Calculated properties

Compound; Symmetry; Case; Theory; Result
TiCaAs2O8; No. 147; -; HSE06 hybrid DFT; theoretical bandgap energy 3.8 eV
Al2SeSCl2; Pm; +2.4% uniaxial strain along [010]; rev-vdW-DF2; theoretical lowest direct band-gap energy E_dir 3.321 eV
NpCl5; No. 87; -; r2SCAN+rVV10; Np–Cl nearest-neighbor distance 2.46 Å
Sc2AsS; No. 194; (10-10) slab; r2SCAN meta-GGA; ΔE_ads of undissociated NH3 at the r²SCAN level -1.20 eV
PuPtGe; Imm2; -; r2SCAN meta-GGA; volume per atom 20 A^3/atom
Zr2InS4; No. 10; -; r2SCAN+rVV10; volume per atom 25 A^3/atom
Pt9CaSr2; No. 166; -; r2SCAN meta-GGA; ΔEf -0.8 eV per atom
Bi2PdSrO6; No. 146; -; WC; reciprocal of the direction-averaged inverse hole effective mass 4.122 m₀
C20H28N8Na2NiO6; No. 2; -; r2SCAN+rVV10; site-projected magnetic moment of Ni 1.65 μ_B
Mg2B; No. 166; -; r2SCAN meta-GGA; avg. Bader charge (B) -1.09 e
Ga2HfF6; P42/mnm; -; r2SCAN meta-GGA; "avg. Bader vol. (Ga) 28.3 Å³; avg. Bader vol. (Hf) 9.8 Å³; avg. Bader vol. (F) 16.8 Å³"
InAgMg2Se4; No. 121; -0.75% equibiaxial strain in (100); r2SCAN meta-GGA; "frequency of the lowest Γ-point optical mode (negative values denote imaginary frequencies) 45.61 cm⁻¹; average high-frequency dielectric constant 5.598; static refractive index n(0) averaged over directions 2.366"